Computed values

| Compound | Space group | Functional | Result |
|---|---|---|---|
| BaPd$_2$Si$_2$ | I4/mmm | DFT-PBE | volume of the unit cell (10 atoms) 216.8 Å³ |
| MgN$_2$Si | R3m | DFT-PBE | volume of the unit cell (hexagonal axes, Z = 3) 133.0 Å³ |
| AcBa$_2$F$_8$Tl | I$\bar{4}$m2 | DFT-r2SCAN | volume of the unit cell (24 atoms) 472.3 Å³ |
| BNbS | P$\bar{3}$m1 | r²SCAN+rVV10 | volume of the unit cell 84.60 Å³; number of formula units Z 2; volume per atom 14.10 Å³ |